Computed values

* InAlTe2 (indium aluminum telluride) (space group I4/mcm), holes: r2SCAN+SOC (remark: The undoped crystal's own electrons and holes change the coefficient by 10 μV/K or more up to 10¹⁹ per cm³ at 300 K, up to 10¹⁹ at 600 K and up to 10²⁰ at 900 K, and the second set's often at heavier doping and lower temperature too. Those values hang on the gap, and on giving electrons and holes the same relaxation time. r2SCAN usually makes a gap too narrow. HSE06 gives these bands a gap of 0.18 eV) max. power factor/τ (T = 300 K) 6.9 ×10¹⁰ W/(m K² s), max. power factor/τ (T = 600 K) 14 ×10¹⁰ W/(m K² s), max. power factor/τ (T = 900 K) 20 ×10¹⁰ W/(m K² s)
* Ba6TeSe2S3 (space group C2/m), CB electrons: r2SCAN+SOC max. power factor/τ (T = 300 K) 11 ×10¹⁰ W/(m K² s), max. power factor/τ (T = 600 K) 29 ×10¹⁰ W/(m K² s), max. power factor/τ (T = 900 K) 49 ×10¹⁰ W/(m K² s)